B-niobium pentoxide, Sn(Nb) center by DD-RSH-CAM (remark: further charges may be stable) -> ZPL position for electron capture by a center of charge 0 2.94 eV, reorganisation energy λ for electron capture by a centre of charge 0 1.68 eV, average vibrational quantum for electron capture by a centre of charge 0 50 meV, lower bound on the Huang–Rhys factor S for electron capture in charge state 0 33.6, configuration-coordinate crossing-point barrier for electron capture by the 0 charge state 0.24 eV, luminescence peak if a centre of charge 0 captures an electron radiatively 1.26 eV
SrBa3Sb2O9 (P-1), V(Sr) center, site multiplicity 1, Wyckoff letter b, coordinates 0, 0, 0.5 by r2SCAN with HSE06 band edges -> ZPL position for electron capture by a center of charge -1 3.75 eV, reorganisation energy λ for electron capture by a centre of charge -1 1.48 eV, average vibrational quantum for electron capture by a centre of charge -1 50 meV, configuration-coordinate crossing-point barrier for electron capture by the -1 charge state 0.87 eV, luminescence peak if a centre of charge -1 captures an electron radiatively 2.27 eV, emission FWHM at 300 K for electron capture in charge state -1 0.74 eV
24R-silicon carbide (R3m), V(C) center, site at 0 0 0.24, multiplicity 3, Wyckoff letter a by r2SCAN with HSE06 band edges -> E_ZPL (hole capture, initial charge +1) 1.49 eV, lattice relaxation energy for hole capture by the +1 charge state 0.53 eV, mean phonon energy ħω for hole capture at q = +1 66 meV, lower bound on the electron–phonon coupling strength (Huang–Rhys S) for hole capture at defect charge +1 8.0, ΔE_b (classical, nonradiative hole capture, q = +1) 0.43 eV, luminescence peak if a centre of charge +1 captures a hole radiatively 0.96 eV
trirutile zinc tantalate, Al(Zn) center by r2SCAN with HSE06 band edges -> E_ZPL (hole capture, initial charge 0) 3.84 eV, lattice relaxation energy for hole capture by the 0 charge state 0.99 eV, mean phonon energy ħω for hole capture at q = 0 67 meV, lower bound on the electron–phonon coupling strength (Huang–Rhys S) for hole capture at defect charge 0 14.7, ΔE_b (classical, nonradiative hole capture, q = 0) 2.07 eV, luminescence peak if a centre of charge 0 captures a hole radiatively 2.85 eV
orthoenstatite-type magnesium metagermanate, V(O) center, Wyck. 8c, x/a = 0.03, y/b = 0.69, z/c = 0.49 by r2SCAN with HSE06 band edges (remark: further charges may be stable) -> E_ZPL (hole capture, initial charge +1) 2.84 eV